At the PET-MAD-S 1.6 (machine-learned potential) level, TiNb₃C₂P₂ (P3m1) shows a cell volume V (Z = 1) of 107.0 Å³ and a volume per atom of 13.38 Å³.

At the r2SCAN+rVV10 level, β-zirconium nitride iodide shows a unit cell volume (hexagonal axes, 18 atoms) of 380.0 Å³.

According to r2SCAN+SOC, Ag₂Al₃ (I4/mmm) has a cell volume of 167.6 Å³, a number of formula units Z of 2 and a volume per atom of 16.76 Å³.

According to DFT-PBEsol, MoWSi₄ (P4/nmm) has a unit cell volume (12 atoms) of 160.0 Å³ and a volume per atom of 13.34 Å³.

At the SevenNet-0 (machine-learned potential) level, Co₄InBi (P6̄m2) shows a cell volume (Z = 1) of 87.88 Å³.

At the hybrid DFT (HSE06) level, Zn₆SSe₂Te₃ (Amm2) shows a volume of the conventional unit cell of 1220 Å³ and a number of atoms in the cell of 48.

At the optB86b-vdW level, In2PAs (P3m1) shows a volume of the conventional unit cell of 329.4 Å³ and a number of formula units Z of 3.

At the DFT (r2SCAN) level, WRu₃Ge₂ (P4/mmm) shows a cell volume (6 atoms) of 83.63 Å³ and a volume per atom of 13.94 Å³.

At the DFT (r2SCAN) level, Sc4BiTe4 (C2/m) shows a unit cell volume of 512.7 Å³, a number of formula units Z of 2 and a volume per atom of 28.48 Å³.

According to MACE-MPA-0 (machine-learned potential), YMn₂Al₂ (I4/mmm) (remark: not the ground state) has a unit cell volume (Z = 2) of 182.7 Å³ and a volume per atom of 18.27 Å³.

At the DFT-PBEsol level, BaLaOs₂N₄ (P4/mmm) shows a unit cell volume of 119.4 Å³, a number of atoms in the cell of 8 and a volume per atom of 14.93 Å³.

At the DFT (r2SCAN) level, Si₄C₂SnGe (Pm) shows a cell volume V of 133.6 Å³ and a number of formula units Z of 1.